DFT results

When C12H12N2O16Yb2 in P-1 is calculated with r2SCAN+rVV10, the formation energy is -1.1 eV per atom.
We ran r²SCAN on MgScWO₄ (magnesium scandium tungsten oxide) in Imma and found that its formation energy is -2.7 eV per atom.
When In₄SnS₃ (indium tin sulfide) in I4/mmm is calculated with GGA-PBEsol, the formation energy is -0.4 eV per atom.
We ran HSE on Cu₃RbSSe in P3m1 and found that its formation energy is -0.6 eV per atom.